Computed values

* Rb2Mg2Si2O7 (space group P-31m): r2SCAN computed E_gap 5.92 eV
* Pb2SnS2Te (space group P3m1): LC-ωPBE computed E_gap 4.17 eV